Simulation summary

K$_4$ZnAs$_2$ [R$\bar{3}$m], +1% biaxial strain parallel to (0001) by LDA -> lowest Γ-point phonon frequency excluding acoustic modes (imaginary reported as negative) 35.47 cm^-1
LaC$_3$OI [P$\bar{3}$m1] by r2SCAN+rVV10 -> theoretical density 4.70 g cm⁻³, signed distance to the hull of all other phases (positive above) 83 meV/atom, E$_{coh}$ 6.74 eV atom⁻¹, total density of states (TDOS) at E$_F$ 0.00 per eV per atom
ZrNbSi$_2$ [R$\bar{3}$m] by r2SCAN -> lowest Γ-point phonon frequency excluding acoustic modes (imaginary reported as negative) 161.2 cm^-1
Sc2Tc3Si [P63/mmc] by r2SCAN -> ΔE$_f$ -0.52 eV atom⁻¹